## Li4PbCu3F12 (Im-3)
r2SCAN+U results
opposite-spin valence band edge below the VBM: 0.18 eV
E_CBM(opposite spin) − E_CBM: 3.05 eV

## MgRhZn (Amm2)
r²SCAN results
stiffness matrix element C11: 218 GPa
stiffness matrix element C12: 86.2 GPa
stiffness matrix element C13: 60.5 GPa
stiffness matrix element C22: 176 GPa
stiffness matrix element C23: 100 GPa
stiffness matrix element C33: 207 GPa

## Co4Ga (I4/m)
r²SCAN results
volume dependence of the magnetic moment, ∂ln m/∂ln V: 0.50
bulk modulus −V(∂P/∂V): 184 GPa

## Fe3Pd12Al (P4/mmm)
r²SCAN results
saturation magnetization: 0.68 T
spin polarization at the Fermi level: -47 %